Computed values

formula	symmetry	system	method	remark	result
gallium(II) sulfide	No. 12	isolated sheet, 3 layers	r²SCAN+D3(BJ)	-	hole effective mass m_h* harmonically averaged over directions 1.652 m0
TiVCr₂N₄	No. 25	-	GGA-PBEsol	doubtful	electronic density of states near the Fermi level (within about 0.2 eV) 0.446 states/eV per atom; electron spin polarization in an energy window around E_F -45.54 %; highest spin moment of any atom 2.174 μ_B
La₈Ga₂Sb	No. 12	-	r²SCAN	-	average Bader volume of La 29.7 Å³; average Bader volume of Ga 31.0 Å³; average Bader volume of Sb 42.9 Å³
amorphous Si62Ca29Zr9 oxide	-	-	r²SCAN+rVV10	a learned potential made the glass; this method failed its lab check; its conductivities tend to be low	Allen–Feldman thermal conductivity κ_AF at T = 600 K 0.917 W m⁻¹ K⁻¹
AlInP₂ (100) [zincblende (110)]/AlInAs₂ (100) [zincblende (110)]	-	-	r²SCAN+rVV10 with dielectric-dependent hybrid r²SCAN band edges	not checked against measurements	valence band offset of AlInP₂ with respect to AlInAs₂ -0.57 eV; conduction band offset of AlInP₂ with respect to AlInAs₂ 0.21 eV
Ag₂BiSb	No. 28	2 + 2 superlattice	r²SCAN	doubtful	589 nm refractive index 1.845
CsMn(CN)₃	No. 225	-	r²SCAN	-	net magnetization 0.092 T; spin polarisation at the Fermi level -100 %
Sc2Ir3Sn2	R3m	-	LDA	-	electronic density of states near the Fermi level (within about 0.4 eV) 0.418 states/eV per atom
moissanite-6H (silicon carbide)	-	+1.8% shear strain between [11-20] and [1-100]	EDIP (force field)	-	E_strain 1.610 meV/atom; shear stress σ_s 2.768 GPa
non-crystalline zirconium silicon lanthanum oxide (Zr₀.₅₉Si₀.₃₁La₀.₁O₁.₉₅)	-	-	r²SCAN with HSE06's shift	a learned potential made the glass	theoretical Tauc gap 5.413 eV; n (λ = 633 nm) 1.969
Ag₃BiCd₂O₆	No. 12	electrons in the conduction band	HSE06 + SOC	-	thermopower at 600 K for a doping level of 1e+18 cm⁻³ -435 μV K⁻¹; thermopower at 600 K for a doping level of 1e+19 cm⁻³ -244 μV K⁻¹; thermopower at 600 K for a doping level of 1e+20 cm⁻³ -91 μV K⁻¹
RuO(PO4)	C2/c	-	r²SCAN	-	Ru 4d PDOS per atom integrated over occupied states 5.6; centroid of the occupied Ru 4d PDOS (E_VBM = 0) -4.46 eV; P 3p PDOS per atom integrated over occupied states 1.0; centroid of the occupied P 3p PDOS (E_VBM = 0) -6.09 eV; O 2p PDOS per atom integrated over occupied states 4.9; centroid of the occupied O 2p PDOS (E_VBM = 0) -3.85 eV
CaNiCuSi₂	No. 119	neutral interstitial nitrogen, 25-atom cell, from the pure elements	r²SCAN	-	E_form -0.89 eV
Tl2AgSbBr6	P21/c	-	r²SCAN+rVV10	-	convex hull distance ΔE_hull 4 meV/atom; atomization energy per atom 2.70 eV/atom; ρ 5.94 g/cm3; formation energy per atom including spin-orbit coupling -0.707 eV/atom
Sc₃Te₂S₂	No. 12	-	r²SCAN	-	average phonon frequency of the Sc atoms 185 cm^-1; average phonon frequency of the Te atoms 111 cm^-1; average phonon frequency of the S atoms 238 cm^-1
LiB₁₅	No. 74	-	r²SCAN	-	onset of interband transitions 1.72 eV; opaque-surface solar absorptance α_sol 72 %; visible light transmittance of a 10 nm film 63 %; width of the hyperbolic region 0.00 eV; average interband ε₂ between 800 and 2500 nm 0.25
potassium triselenide	No. 36	-	HSE06 + SOC	-	Seebeck tensor component S_aa at 900 K without doping -813 μV K⁻¹; intrinsic b-axis thermopower at 900 K 186 μV K⁻¹; intrinsic Seebeck coefficient along the c axis at 900 K -597 μV K⁻¹
spinel CuCr₂Se₄	-	-	GGA-PBEsol	-	spin-resolved e-ph coupling parameter λ (minority spin) 0.086; λ_tr (minority spin) 0.086
YPd3O6	Cmmm	-	HSE	-	maximum absolute site-projected moment within Pd spheres 0.30 μ_B
SrCaCoF₇	No. 62	-	r²SCAN+U	-	c_V(298 K) 0.673 J/(g K)
Co2Al2SiGe	Imma	-	GGA-PBEsol	-	compression modulus 132 GPa
YScPtAu	No. 99	-	r²SCAN	-	N(E_F) 0.69 per eV per atom
BaYPt₂P₂	No. 164	(11-20) surface plane, 10.3 Å film	r²SCAN	-	surface energy per unit area 1.16 J/m²
YCu₅ (10-10) grown on B₄C (010)	-	-	r²SCAN+rVV10	this method failed a lab check: work of separation	work of separation per unit area 3.76 J/m²